Within r2SCAN+rVV10, tetragonal Rh₄CsGe₃ in P4/mmm is found to have a total magnetic moment per formula unit of 0.00 μB.
Within DFT (r2SCAN), cubic Hf₄Cu₃SrO₁₂ in Im-3 is found to have a magnetic moment per formula unit of 0.00 μB.
Within DFT (r2SCAN), orthorhombic manganese aluminate (MnAl₂O₄) in Imma is found to have a net moment of 0.00 μB/formula unit.
tetragonal SnBe₂GeSb₄ in I-4 was studied in r2SCANh, where its total magnetic moment equals 0.00 μB per formula unit.
Within r2SCAN+U, triclinic CoBiBa₂O₅ in P1 is found to have a magnetic moment of 0.00 μB per formula unit.
SrAuO2 in C2/m was studied in hybrid DFT (HSE06), where its net moment per formula unit equals 0.00 μB.
tetragonal TiFeLa₂PN₃ in P4/nmm was studied in DFT (r2SCAN), where its magnetic moment per formula unit equals 0.00 μB.
Within DFT (PBEsol), monoclinic Ta₂Mg₅CaO₂N₆ in Pc is found to have a net magnetic moment of 0.00 μB/formula unit.
Within DFT (PBE), orthorhombic SrNa in Cmcm is found to have a total magnetic moment per formula unit of 0.00 μB.
Within r2SCAN+rVV10, hexagonal lithium niobite (LiNbO₂) in P6₃/mmc is found to have a total spin moment of 0.00 μB/formula unit.
YCuTe2 in P3m1 was studied in DFT (r2SCAN), where its total spin moment per formula unit equals 0.00 μB.
Within DFT (r2SCAN), Re4C2N in P63/mmc is found to have a total spin moment per formula unit of 0.00 μB.